Calculated properties

| crystal | space group | theory | result |
|---|---|---|---|
| MgAlH5 | P21/c | r²SCAN | cell volume (Z = 4) 258.4 Å³ |
| CsAs3O5 | P2_1/c | r2SCAN+rVV10 | cell volume (Z = 4) 692.6 Å³ |
| Ba2VO4 | P2_1/c | r2SCAN+U | cell volume 485.2 Å³; number of atoms in the cell 28; volume per atom 17.33 Å³ |
| diamond (C) | - | PBE | cell volume (8 atoms) 45.43 Å³ |
| CuAlSn2O6 | C2/m | r2SCAN+rVV10 | cell volume (Z = 4) 461.2 Å³; volume per atom 11.53 Å³ |
| Ca2MgAuN | P4/mmm | HSE06 | cell volume (5 atoms) 100.5 Å³; volume per atom 20.10 Å³ |
| W2CSi | Pmn2_1 | HSEsol+SOC | cell volume 100.8 Å³; number of atoms in the cell 8 |
| cubic ZrO2 | Fm-3m | PW91 | cell volume 132.5 Å³; number of formula units Z 4 |
| AgGaO2 | Cmmm | vdW-DF-cx | cell volume (Z = 4) 235.4 Å³ |
| BaMgSb2 | P-6m2 | r2SCAN+rVV10 | cell volume 137.1 Å³; number of formula units Z 1 |
| SrCaTi2O6 | I-42m | PBE | cell volume 238.4 Å³; number of formula units Z 2 |
| Hg3Cd4SeTe6 | Cm | PBE+D3 | cell volume 956.9 Å³; number of formula units Z 2 |
| Tl3AsO4 | P-3 | r2SCAN+rVV10 | cell volume 319.8 Å³; number of atoms in the cell 16 |
| Sn4SSeTe2 | Pm | LDA | cell volume 220.9 Å³; number of formula units Z 1 |
| NbVN2 | Imm2 | r²SCAN | cell volume (8 atoms) 78.03 Å³ |
| ordered In2CS0.5Se0.5 | I-4 | PET-OMat-S+D3(BJ) (machine-learned potential) | cell volume 341.8 Å³; number of atoms in the cell 16 |